First-principles data

Cs1 Er1 Hg1 Se3 in No. 63 was studied in HSEsol, where its formation enthalpy equals -1.4 eV per atom.
Within DFT (r2SCAN), Al1 Co3 Mn2 in No. 65 is found to have a formation enthalpy of -0.3 eV per atom.